Simulation summary

Crystal & Space group & Theory & Result \\
\hline
Fe6GaAl5 & Cmmm & r²SCAN & unit-cell volume 306.7 Å³; number of atoms in the cell 24; volume per atom 12.78 Å³ \\
In$_2$AlGaSe$_6$ & P1, #1 & HSE & unit-cell volume (10 atoms) 280.0 Å³ \\
YSc$_2$Cu$_3$O$_6$ & C2/m, #12 & HSE & unit-cell volume (24 atoms) 326.3 Å³ \\
SiSn & I$\bar{4}$m2, #119 & GGA-PBEsol & unit-cell volume (4 atoms) 83.97 Å³; volume per atom 20.99 Å³ \\
ZrTaRu & I4mm, #107 & r2SCAN+SOC & unit-cell volume 106.1 Å³; number of formula units Z 2; volume per atom 17.68 Å³ \\
Ti$_3$Ru$_4$Si & R$\bar{3}$m, #166 & r²SCAN & unit-cell volume (hexagonal axes) 332.6 Å³; number of atoms in the cell 24 \\
tantalum monophosphide (TaP) & I4$_1$md, #109 & r²SCAN & unit-cell volume 126.0 Å³; number of atoms in the cell 8; volume per atom 15.76 Å³ \\
Ra$_2$PaSbO$_6$ & R$\bar{3}$, #148 & r²SCAN & unit-cell volume (hexagonal axes) 526.8 Å³; number of atoms in the cell 30 \\
Li2RhGaO4 & P-3m1 & MACE-MPA-0 (machine-learned potential) & unit-cell volume 95.13 Å³; number of atoms in the cell 8; volume per atom 11.89 Å³ \\
MgV$_2$TaO$_6$ & R3, #146 & CHGNet 0.3.0 (machine-learned potential) & unit-cell volume (hexagonal axes, Z = 3) 340.2 Å³; volume per atom 11.34 Å³ \\
Fe$_3$CoB$_4$ & Pm, #6 & r²SCAN & unit-cell volume (8 atoms) 63.76 Å³ \\
SiZr$_3$O$_8$ & Pmmm, #47 & GGA-PBEsol & unit-cell volume 121.6 Å³; number of atoms in the cell 12 \\
Ba$_8$Ru$_3$N$_8$ & C2/m, #12 & r²SCAN & unit-cell volume 865.3 Å³; number of formula units Z 2 \\
MoWReS$_6$ & Cm, #8 & rev-vdW-DF2 & unit-cell volume 317.8 Å³; number of formula units Z 2; volume per atom 17.66 Å³ \\
Ti$_{16}$Sn$_3$VO$_{40}$ & P1, #1 & r²SCAN & unit-cell volume (60 atoms) 641.4 Å³ \\
SrYMnFeO$_6$ & R3, #146 & r2SCAN+U & unit-cell volume (hexagonal axes) 337.8 Å³; number of atoms in the cell 30; volume per atom 11.26 Å³ \\